Calculations on monoclinic C18H12N2NiO4 (C2/m) with r2SCAN+rVV10 yield a field gradient Vzz (Ni) of -4.70 ×10²¹ V/m², a field gradient's asymmetry (Ni) of 0.27, a quadrupole coupling size (Ni) of 18.4 MHz and a highest NQR line (Ni) of 9.32 MHz. Calculations on cubic BeCu12La (Fm-3c) with r²SCAN yield a field gradient Vzz (La) of 0.00 ×10²¹ V/m², a field gradient Vzz (Cu) of -1.55 ×10²¹ V/m², a field gradient's asymmetry (Cu) of 0.25, a quadrupole coupling size (Cu) of 8.23 MHz, a highest NQR line (Cu) of 4.16 MHz and a field gradient Vzz (Be) of 0.00 ×10²¹ V/m². With r2SCAN+U, we obtain for triclinic TiSc2FeO6 (P1) a field gradient Vzz (Fe) of 16.3 ×10²¹ V/m², a field gradient's asymmetry (Fe) of 0.14, a field gradient Vzz (Ti) of 2.08 ×10²¹ V/m², a field gradient's asymmetry (Ti) of 0.49, a quadrupole coupling size (Ti) of 12.4 MHz and a highest NQR line (Ti) of 2.60 MHz. Calculations on triclinic K2CdSbS4H (P-1) with r2SCAN+rVV10 yield a field gradient Vzz (Cd) of 5.06 ×10²¹ V/m², a field gradient's asymmetry (Cd) of 0.39, a field gradient Vzz (Sb) of -27.8 ×10²¹ V/m², a field gradient's asymmetry (Sb) of 0.04, a quadrupole coupling size (Sb) of 366 MHz and a highest NQR line (Sb) of 110 MHz. With r2SCAN+rVV10, we obtain for rhombohedral InSr2NaI6 (R3) a field gradient Vzz (Na) of 0.052 ×10²¹ V/m², a field gradient's asymmetry (Na) of 0.00, a quadrupole coupling size (Na) of 0.130 MHz, a highest NQR line (Na) of 0.065 MHz, a field gradient Vzz (In) of 1.07 ×10²¹ V/m² and a field gradient's asymmetry (In) of 0.00. With r²SCAN, we obtain for orthorhombic InPd6Mg5 (Immm) a field gradient Vzz (In) of 0.35 ×10²¹ V/m², a field gradient's asymmetry (In) of 0.77, a quadrupole coupling size (In) of 6.49 MHz and a highest NQR line (In) of 1.03 MHz. Calculations on double perovskite RuTbSr2O6 with r²SCAN yield a field gradient Vzz (Sr) of -4.40 ×10²¹ V/m², a field gradient's asymmetry (Sr) of 0.41, a quadrupole coupling size (Sr) of 32.4 MHz, a highest NQR line (Sr) of 5.33 MHz, a field gradient Vzz (Ru) of 0.56 ×10²¹ V/m² and a field gradient's asymmetry (Ru) of 0.84. With r²SCAN, we obtain for AgGa2Sn (C2/c) a field gradient Vzz (Sn) of 8.48 ×10²¹ V/m² and a field gradient's asymmetry (Sn) of 0.18. Calculations on triclinic Np2RhCs2Se6 (P-1) with r2SCAN+rVV10 yield a field gradient Vzz (Cs) of -13.5 ×10²¹ V/m², a field gradient's asymmetry (Cs) of 0.20, a quadrupole coupling size (Cs) of 1.12 MHz, a highest NQR line (Cs) of 0.239 MHz, a field gradient Vzz (Rh) of -2.42 ×10²¹ V/m² and a field gradient's asymmetry (Rh) of 0.22. Calculations on hexagonal RuCaO3 (P6322) with r²SCAN yield a field gradient Vzz (Ca) of -0.02 ×10²¹ V/m², a field gradient Vzz (Ru) of 2.92 ×10²¹ V/m², a field gradient's asymmetry (Ru) of 0.08, a quadrupole coupling size (Ru) of 32.5 MHz, a highest NQR line (Ru) of 9.72 MHz and a field gradient Vzz (O) of -6.02 ×10²¹ V/m². With r²SCAN, we obtain for CrCo2Ni5 (Pbam) a field gradient Vzz (Cr) of 1.02 ×10²¹ V/m², a field gradient's asymmetry (Cr) of 0.57, a quadrupole coupling size (Cr) of 3.70 MHz, a highest NQR line (Cr) of 1.95 MHz, a field gradient Vzz (Co) of 4.68 ×10²¹ V/m² and a field gradient's asymmetry (Co) of 0.31. With r2SCAN+rVV10, we obtain for Cu2ZnNiTe4 (I-42m) a field gradient Vzz (Cu) of -0.01 ×10²¹ V/m², a field gradient Vzz (Zn) of 0.61 ×10²¹ V/m², a field gradient's asymmetry (Zn) of 0.00, a quadrupole coupling size (Zn) of 1.79 MHz, a highest NQR line (Zn) of 0.537 MHz and a field gradient Vzz (Te) of 4.03 ×10²¹ V/m². With r²SCAN, we obtain for ZrTiNi (P4/nmm) a field gradient Vzz (Zr) of -0.13 ×10²¹ V/m², a field gradient's asymmetry (Zr) of 0.00, a quadrupole coupling size (Zr) of 0.571 MHz, a highest NQR line (Zr) of 0.171 MHz, a field gradient Vzz (Ti) of 2.20 ×10²¹ V/m² and a field gradient's asymmetry (Ti) of 0.00. With r2SCAN+rVV10, we obtain for tetragonal GaAgCl4 (I-4) a field gradient Vzz (Cl) of 15.7 ×10²¹ V/m², a field gradient's asymmetry (Cl) of 0.59, a quadrupole coupling size (Cl) of 31.1 MHz and a highest NQR line (Cl) of 16.4 MHz. Calculations on rhombohedral Ir2RhZr4 (R-3m) with r²SCAN yield a field gradient Vzz (Rh) of -0.34 ×10²¹ V/m² and a field gradient's asymmetry (Rh) of 0.00. Calculations on NaHg2AlF8 (C2/m) with r²SCAN yield a field gradient Vzz (Na) of -1.86 ×10²¹ V/m², a field gradient's asymmetry (Na) of 0.92, a quadrupole coupling size (Na) of 4.69 MHz, a highest NQR line (Na) of 2.65 MHz, a field gradient Vzz (Al) of 1.28 ×10²¹ V/m² and a field gradient's asymmetry (Al) of 0.56. Calculations on tetragonal SnFeCaF6 (P42nm) with r2SCAN+U yield a field gradient Vzz (Ca) of -0.82 ×10²¹ V/m², a field gradient's asymmetry (Ca) of 0.32, a quadrupole coupling size (Ca) of 0.805 MHz, a highest NQR line (Ca) of 0.171 MHz, a field gradient Vzz (Fe) of 13.3 ×10²¹ V/m² and a field gradient's asymmetry (Fe) of 0.29. Calculations on monoclinic ordered SrTe0.25Se0.75 (P2/c) with r2SCAN+rVV10 yield a field gradient Vzz (Te) of 1.42 ×10²¹ V/m² and a field gradient's asymmetry (Te) of 0.68. With r2SCAN+U+rVV10, we obtain for Fe4(C2O4)(PO4)2·2H2O (P21/c) a field gradient Vzz (C) of 3.76 ×10²¹ V/m², a field gradient's asymmetry (C) of 0.38, a field gradient Vzz (P) of 1.98 ×10²¹ V/m² and a field gradient's asymmetry (P) of 0.85. Calculations on orthorhombic CuIrRhZr (Pmmm) with r²SCAN yield a field gradient Vzz (Zr) of 2.55 ×10²¹ V/m², a field gradient's asymmetry (Zr) of 0.49, a quadrupole coupling size (Zr) of 10.9 MHz, a highest NQR line (Zr) of 3.12 MHz, a field gradient Vzz (Rh) of -7.39 ×10²¹ V/m² and a field gradient's asymmetry (Rh) of 0.30. With r2SCAN+rVV10, we obtain for monoclinic ZrInAgTe3 (P21/m) a field gradient Vzz (Ag) of 0.90 ×10²¹ V/m², a field gradient's asymmetry (Ag) of 0.07, a field gradient Vzz (In) of 2.89 ×10²¹ V/m², a field gradient's asymmetry (In) of 0.86, a quadrupole coupling size (In) of 53.9 MHz and a highest NQR line (In) of 8.43 MHz. Calculations on chalcopyrite MgSiAs2 with r²SCAN yield a field gradient Vzz (As) of -17.5 ×10²¹ V/m², a field gradient's asymmetry (As) of 0.84, a quadrupole coupling size (As) of 132 MHz and a highest NQR line (As) of 73.1 MHz. Calculations on cubic Mn3MgF8 (Pm-3m) with r2SCAN+U yield a field gradient Vzz (Mg) of 0.00 ×10²¹ V/m², a field gradient Vzz (Mn) of 0.62 ×10²¹ V/m², a field gradient's asymmetry (Mn) of 0.00, a quadrupole coupling size (Mn) of 4.93 MHz, a highest NQR line (Mn) of 1.48 MHz and a field gradient Vzz (F) of 0.14 ×10²¹ V/m². Calculations on triclinic Ta2CuF12 (P-1) with r2SCAN+U+rVV10 yield a field gradient Vzz (Cu) of 26.1 ×10²¹ V/m², a field gradient's asymmetry (Cu) of 0.82, a quadrupole coupling size (Cu) of 139 MHz, a highest NQR line (Cu) of 76.8 MHz, a field gradient Vzz (Ta) of -9.92 ×10²¹ V/m² and a field gradient's asymmetry (Ta) of 0.92. Calculations on orthorhombic Al4CuY3 (Pmmn) with r²SCAN yield a field gradient Vzz (Cu) of -0.97 ×10²¹ V/m², a field gradient's asymmetry (Cu) of 0.46, a quadrupole coupling size (Cu) of 5.18 MHz and a highest NQR line (Cu) of 2.68 MHz. With r2SCAN+rVV10, we obtain for monoclinic Tl2Rb3S4 (C2/c) a field gradient Vzz (Tl) of -6.12 ×10²¹ V/m² and a field gradient's asymmetry (Tl) of 1. Calculations on YMg2Pt2 (Cmc21) with r²SCAN yield a field gradient Vzz (Y) of 8.18 ×10²¹ V/m² and a field gradient's asymmetry (Y) of 0.17. Calculations on monoclinic RhCo5 (C2/m) with r²SCAN yield a field gradient Vzz (Rh) of 1.07 ×10²¹ V/m² and a field gradient's asymmetry (Rh) of 0.60. With r²SCAN, we obtain for tetragonal GaRuHfSc (P4mm) a field gradient Vzz (Sc) of -0.57 ×10²¹ V/m², a field gradient's asymmetry (Sc) of 0.00, a quadrupole coupling size (Sc) of 3.03 MHz, a highest NQR line (Sc) of 0.649 MHz, a field gradient Vzz (Hf) of 4.08 ×10²¹ V/m² and a field gradient's asymmetry (Hf) of 0.00. Calculations on tetragonal Mg3Sc2Y (P4/mmm) with r²SCAN yield a field gradient Vzz (Y) of -1.60 ×10²¹ V/m², a field gradient's asymmetry (Y) of 0.09, a field gradient Vzz (Sc) of 0.21 ×10²¹ V/m², a field gradient's asymmetry (Sc) of 0.92, a quadrupole coupling size (Sc) of 1.14 MHz and a highest NQR line (Sc) of 0.222 MHz. Calculations on rhombohedral Tb(HCO2)3 (R3m) with r²SCAN yield a field gradient Vzz (H) of 2.38 ×10²¹ V/m², a field gradient's asymmetry (H) of 0.06, a quadrupole coupling size (H) of 0.165 MHz, a highest NQR line (H) of 0.126 MHz, a field gradient Vzz (C) of 4.53 ×10²¹ V/m² and a field gradient's asymmetry (C) of 0.66. Calculations on monoclinic NaIrS2O8 (C2/m) with r²SCAN yield a field gradient Vzz (Na) of -1.04 ×10²¹ V/m², a field gradient's asymmetry (Na) of 0.58, a quadrupole coupling size (Na) of 2.61 MHz, a highest NQR line (Na) of 1.38 MHz, a field gradient Vzz (S) of -3.28 ×10²¹ V/m² and a field gradient's asymmetry (S) of 0.21.